{"compound": "monoclinic Cd₃Se₂Te₂Zn", "space_group": "Cm", "system": "P1 order with 50% unlike pairs", "method": "HSE06", "remark": "doubtful: it includes the strain energy of another functional's geometry", "total energy with respect to the C2-ordered phase [meV atom⁻¹]": 2.296}